Simulation summary

crystal & symmetry & observed & method & result \\
\hline
CePI & C2/m & - & r2SCAN+rVV10 & electron effective mass along [010] 0.95 m_e; effective electron mass along a* 2.1 m_e; electron effective mass along [001] 3.7 m_e \\
TaHSe2 & R3m & - & r2SCAN+rVV10 & effective mass of electrons in the (001) plane 0.66 m_e; electron effective mass along [001] 0.54 m_e \\
Al$_{2}$La$_{6}$SiS$_{14}$ & P3 & - & r2SCAN & effective mass of electrons in the (001) plane 1.2 m_e; electron effective mass along [001] 0.85 m_e \\
AlNaRb$_{2}$O$_{3}$ & C2/m & - & r2SCAN & m$_{e}$* at 19° from the (100) plane normal 0.40 m_e; electron effective mass along [010] 0.42 m_e; effective mass of electrons at an angle of 19° to the crystallographic c axis 0.43 m_e \\
IrPuCaO$_{6}$ & P-31c & - & r2SCAN & effective mass of electrons in the (001) plane 1.7 m_e \\
C9H11CdClN6O & P-1 & - & r2SCAN+rVV10 & effective electron mass at 11° to the [1−1−1] direction 41 m_e \\
EuKP$_{3}$O$_{9}$ & P-6c2 & - & r2SCAN & effective mass of electrons in the (001) plane 0.52 m_e; electron effective mass along [001] 0.57 m_e \\
K2FeO3 & C2/c & - & r2SCAN+U & electron effective mass along [001] 1.3 m_e \\
TiZrBa$_{2}$S$_{6}$ & R-3m & - & r2SCAN & effective mass of electrons in the (001) plane 0.33 m_e; electron effective mass along [001] 0.26 m_e \\
MnCaBaS$_{3}$ & Pnma & - & r2SCAN & electron effective mass along [010] 0.43 m_e; electron effective mass along the a axis 0.97 m_e; electron effective mass along [001] 1.2 m_e \\
CoY$_{6}$Cl$_{10}$ & P-1 & - & r2SCAN+rVV10 & effective electron mass at 14° to the [01−1] direction 11 m_e; electron effective mass in a direction tilted 4 degrees from the a axis 32 m_e; effective electron mass at 19° to the [111] direction 46 m_e \\
zirconium(IV) sulfide & R-3m & - & r2SCAN+rVV10 & effective mass of electrons in the (001) plane 0.51 m_e; electron effective mass along [001] 1.3 m_e \\
tetragonal thallium monosulfide & I4/mcm & electron mass 0.07 m_e (tetragonal) & r2SCAN+rVV10 & effective mass of electrons in the (001) plane 0.39 m_e; electron effective mass along [001] 0.25 m_e \\
CaMg2RuH8 & P-3m1 & - & r2SCAN & effective mass of electrons in the (001) plane 0.74 m_e; electron effective mass along [001] 0.60 m_e \\
Mn$_{5}$AgCl$_{12}$ & C2/m & - & r2SCAN+U+rVV10 & electron effective mass in a direction tilted 2 degrees from the a axis 6.3 m_e; electron effective mass along [010] 18 m_e \\
UNa$_{3}$Cl$_{7}$ & P1 & - & r2SCAN+U & effective electron mass at 11° to the [011] direction 24 m_e; m$_{e}$* at 17° from the (100) plane normal 39 m_e \\
ReCrRbO$_{6}$ & C2 & - & r2SCAN+U & effective electron mass along a* 3.6 m_e; electron effective mass along [010] 4.5 m_e \\
cesium hydroxide & Pnma & - & r2SCAN & electron effective mass along [010] 0.49 m_e; electron effective mass along the a axis 0.55 m_e; electron effective mass along [001] 1.2 m_e \\
BaSI & C2/m & - & r2SCAN+rVV10 & electron effective mass along [010] 0.35 m_e; electron effective mass along [001] 1.0 m_e \\
GdNbO4 & P2/c & - & r2SCAN & electron effective mass in a direction tilted 36 degrees from the a axis 1.6 m_e; electron mass 36° off the ab-plane normal 3.0 m_e; electron effective mass along [010] 3.1 m_e \\
chromium pentafluoride & C2/c & - & r2SCAN+U+rVV10 & effective electron mass at 19° to the [10−1] direction 7.5 m_e; effective electron mass at 2° to the [101] direction 15 m_e; electron effective mass along [010] 33 m_e \\
PbSrNa$_{2}$F$_{6}$ & R3 & - & r2SCAN & effective mass of electrons in the (001) plane 1.2 m_e; electron effective mass along [001] 0.62 m_e \\
CsKNbSe2S & C2/m & - & r2SCAN+rVV10 & m$_{e}$* at 14° from the (100) plane normal 0.88 m_e; electron effective mass along [010] 2.1 m_e; effective mass of electrons at an angle of 14° to the crystallographic c axis 2.8 m_e \\
MoY$_{2}$CaO$_{6}$ & P1 & - & r2SCAN+U & effective mass of electrons at an angle of 9° to the crystallographic c axis 3.0 m_e; electron effective mass in a direction tilted 8 degrees from the a axis 20 m_e \\